Calculated properties

1. CsCl-type TiRe (100)/monoclinic LuNbO<sub>4</sub> (110): r²SCAN+rVV10 (remark: this method failed a lab check: work of separation) work of separation 1.58 J m-2
2. MgZn3Se4 (space group I-42m), Zn on Se's site, in the growth that favours it most: r²SCAN with HSE06 band edges formation energy (E<sub>F</sub> = E<sub>g</sub>/2) 2.54 eV
3. Ag2CdSiSe4 (space group I-42m): r²SCANh net magnetic moment μ 0.00 μB per atom
4. TlBiP<sub>2</sub>S<sub>6</sub> (space group P2<sub>1</sub>): DFT-r2SCAN (remark: signs depend on the cell's orientation) d<sub>34</sub> 0.0 pC/N, d<sub>36</sub> 15.4 pC/N
5. Ca<sub>2</sub>P<sub>6</sub>O<sub>17</sub> (space group P2<sub>1</sub>): DFT-r2SCAN ΔH<sub>f</sub> -2.56 eV/atom
6. monoclinic BiSe<sub>2</sub> (100)/tetragonal CuInSe<sub>2</sub> (110): r²SCAN+rVV10 work of separation 0.68 J m-2, minimum atom–atom distance between film and substrate 2.42 Å, interfacial dipole energy -0.59 eV
7. AlICl<sub>2</sub> (space group C2/m), carriers: electrons: HSE06 with spin-orbit coupling where it matters electron effective mass m* 0.53 m₀
8. CoPO<sub>4</sub>·H<sub>2</sub>O (space group C2/c): r²SCAN+U shifted to the HSE06 gap refractive index extrapolated to infinite wavelength 1.92, high-frequency dielectric constant 3.69, real refractive index (589 nm) 2.09, birefringence in the long-wavelength limit 0.482, birefringence at 589 nm 0.717, Abbe value 4.7
9. Ag<sub>2</sub>Ga<sub>2</sub>SeS<sub>3</sub> (space group C2), Ti<sub>Ga</sub> defect: r²SCAN, against HSE06's band edges donor level below the CBM 0.78 eV, min(E<sub>T</sub> − E<sub>V</sub>, E<sub>C</sub> − E<sub>T</sub>) for the deepest defect level 0.78 eV, defect PL peak position 1.00 eV, defect capture barrier E<sub>b</sub> (classical) 0.98 eV
10. IrNb<sub>3</sub>Te<sub>6</sub> (space group P6<sub>3</sub>22): DFT-r2SCAN unscreened plasma frequency 1.17 eV, root mean square (RMS) electron velocity on the Fermi surface 1.71 ×10⁵ m/s, ρλ 70.9 ×10⁻¹⁶ Ω m², ħω_p,min 0.93 eV, largest principal value of ω<sub>p</sub> 1.55 eV, ρλ product along the best axis 48.6 ×10⁻¹⁶ Ω m²
11. Ho<sub>2</sub>ScRu<sub>2</sub>Si<sub>3</sub> (space group Amm2): DFT-r2SCAN average volume per atom 18.9 A^3/atom
12. Tl<sub>2</sub>CeP<sub>2</sub>S<sub>7</sub> (space group P2<sub>1</sub>/c): DFT-r2SCAN energy required to separate the solid into free neutral atoms 3.88 eV/atom
13. Li<sub>4</sub>TaVO<sub>6</sub> (space group C2): r²SCAN+U shortest Ta–O bond length 1.96 Å, shortest V–O bond length 1.98 Å, shortest Li–O bond length 2.09 Å
14. CeCrGe<sub>3</sub> (space group P6<sub>3</sub>/mmc): DFT-r2SCAN cohesive energy 4.28 eV/atom, density 7.09 g/cm^3
15. Sr2Nb2O7 (space group Cmc21): HSEsol calculated direct gap E<sub>g</sub>^dir 4.27 eV, density 5.29 g/cm^3, E<sub>compound</sub> − E<sub>competing</sub> phases -12 meV/atom; vs observed: band gap = 3.9 eV (layered perovskite), density = 5.206 g/cm³ (from XRD lattice parameters)
16. Co<sub>2</sub>Al<sub>3</sub> (space group P-3m1): DFT-PBEsol minimum optical phonon frequency ω<sub>min</sub> at the Γ point (imaginary modes negative) 203.6 1/cm
17. alpha-Al<sub>2</sub>O<sub>3</sub> (space group R-3c), Zn<sub>Al</sub>-Cu<sub>i</sub> complex: DFT-r2SCAN (remark: Zn_Al–Cu_i can rearrange into a lower defect) binding energy E<sub>b</sub> ((Zn<sub>Al</sub>-Cu<sub>i</sub>)<sup>+</sup> from Zn<sub>Al</sub><sup>-</sup> + Cu<sub>i</sub><sup>2+</sup>, energy released on pairing) 1.23 eV, binding energy E<sub>b</sub> ((Zn<sub>Al</sub>-Cu<sub>i</sub>)<sup>0</sup> from Zn<sub>Al</sub><sup>-</sup> + Cu<sub>i</sub><sup>+</sup>, energy released on pairing) 0.80 eV
18. HgGeS (space group Pmmn): HSE06 + spin-orbit coupling S (undoped, 300 K) -3 μV/K, S (undoped, 600 K) -5 μV/K, S (undoped, 900 K) -10 μV/K
19. Sc<sub>6</sub>Ga<sub>2</sub>C (space group Fm-3m): DFT-r2SCAN ΔH<sub>f</sub> -0.58 eV/atom
20. CaInN (space group P4/nmm): DFT-r2SCAN (remark: metallic, and in good metals electrons carry most of the heat) K/G 1.56, longitudinal elastic wave velocity (v<sub>l</sub>) 5.27 km s⁻¹, shear wave velocity 3.10 km s⁻¹, mean acoustic wave velocity 3.44 km s⁻¹, Debye temperature θ<sub>D</sub> 388 K, minimum lattice thermal conductivity 0.92 W/(m·K)
21. Li(NH<sub>3</sub>)I (space group Cmc2<sub>1</sub>): DFT-HSE06 calculated E<sub>g</sub> (1L) 4.80 eV
22. fluorite-type PtAl<sub>2</sub>, -2.4% uniaxial strain parallel to [001]: DFT-PBEsol minimum optical phonon frequency ω<sub>min</sub> at the Γ point (imaginary modes negative) 239.1 1/cm
23. Sr2Pt4CuAl3 (space group P-4m2): DFT-r2SCAN unsigned quadrupole coupling constant (QCC) of Cu 2.49 MHz, highest nuclear quadrupole resonance frequency of copper 1.24 MHz
24. Cu<sub>2</sub>MgSiS<sub>4</sub> (space group I-42m), at a temperature of 300 K: DFT-r2SCAN grain-interior phonon thermal conductivity parallel to a at 100 nm grain size 3.2 W/(m·K), b-axis lattice thermal conductivity of a single 100 nm grain 3.2 W/(m·K), c-axis κ<sub>ph</sub> within one 100 nm crystallite 2.2 W/(m·K)